{"compound": "LaNiO2", "space_group": "P4/mmm", "method": "r2SCAN+rVV10", "formation energy from the elements [eV/atom]": -2.51}
{"compound": "rhombohedral HgLiSeI", "space_group": "R3m", "method": "DFT (PBEsol)", "formation energy from the elements [eV/atom]": -0.75}